Calculations on Sr4In3Si (Pmm2) with DFT (r2SCAN) yield a unit cell volume of 272.5 Å³, a number of formula units Z of 1 and a volume per atom of 34.06 Å³.
With r2SCAN+U, we obtain for PbVO4 (C2/c) a unit cell volume (Z = 8) of 778.1 Å³.
With PW91, we obtain for rhombohedral BaTiO3 a unit cell volume (hexagonal axes, 15 atoms) of 200.5 Å³.
Calculations on CdFeF4 (I4/mcm) with PBE+U yield a unit cell volume of 313.2 Å³ and a number of formula units Z of 4.
Calculations on perovskite BaSnO3 with HSE06+D3 yield a unit cell volume of 68.30 Å³, a number of atoms in the cell of 5 and a volume per atom of 13.66 Å³.
With SevenNet-l3i5 (machine-learned potential), we obtain for TiNbO4 (I-4m2) a unit cell volume (Z = 2) of 152.5 Å³.
With DFT (r2SCAN), we obtain for ZrTcSi (P-62m) a unit cell volume of 144.0 Å³ and a number of atoms in the cell of 9.
With DFT (PBEsol), we obtain for CdHg2S2Se (R3m) a unit cell volume (hexagonal axes) of 475.4 Å³ and a number of atoms in the cell of 18.
Calculations on Hf2BSe MAX phase with DFT (PBE) yield a unit cell volume of 136.2 Å³ and a number of atoms in the cell of 8.
Calculations on SrOsIrSe6 (P312) with PET-OMat-S (machine-learned potential) (remark: doubtful: it relaxed to a cell whose proportions differ from the given one's by over 8%) yield a unit cell volume (9 atoms) of 227.7 Å³.
Calculations on MgCdZn4Te6 (P3m1) with DFT (PBEsol) yield a unit cell volume (Z = 1) of 355.9 Å³ and a volume per atom of 29.65 Å³.
With BEEF-vdW, we obtain for Al2Si2SO5 (Cm) a unit cell volume of 241.3 Å³, a number of atoms in the cell of 20 and a volume per atom of 12.06 Å³.
Calculations on PbSn4O9 (C2) with MACE-MPA-0 (machine-learned potential) yield a unit cell volume (28 atoms) of 450.7 Å³ and a volume per atom of 16.10 Å³.
Calculations on rocksalt SnSb with vdW-DF-C09 yield a unit cell volume (Z = 4) of 233.0 Å³.
Calculations on MoNbAl6 (C2/m) with DFT (r2SCAN) yield a unit cell volume (Z = 2) of 245.7 Å³ and a volume per atom of 15.36 Å³.
With MACE-MPA-0 (machine-learned potential), we obtain for Cd3HgZnSe5 (Cm) a unit cell volume of 579.4 Å³ and a number of atoms in the cell of 20.
With DFT (r2SCAN), we obtain for L21 Ni2HfGa a unit cell volume of 218.6 Å³, a number of atoms in the cell of 16 and a volume per atom of 13.66 Å³.
With SevenNet-0 (machine-learned potential), we obtain for SrAlP2O8 (C2/m) a unit cell volume of 311.0 Å³, a number of formula units Z of 2 and a volume per atom of 12.96 Å³.
With DFT (r2SCAN), we obtain for SrPd2P4 (I4/mmm) a unit cell volume of 271.4 Å³ and a number of formula units Z of 2.
With DFT (r2SCAN), we obtain for LaZnAl2 (Pnma) a unit cell volume (Z = 4) of 356.5 Å³ and a volume per atom of 22.28 Å³.
With DFT (PBEsol), we obtain for Zr4AgAl3 (I4/mmm) a unit cell volume (Z = 2) of 300.6 Å³ and a volume per atom of 18.79 Å³.
Calculations on Zr4FeNi (I422) with DFT (r2SCAN) yield a unit cell volume of 224.0 Å³ and a number of formula units Z of 2.
With DFT (r2SCAN), we obtain for Ga2Al3SI9 (P-1) a unit cell volume (Z = 2) of 1202 Å³.
With DFT (PBEsol), we obtain for Ti2Cr3 (I4/mmm) a unit cell volume of 129.1 Å³ and a number of formula units Z of 2.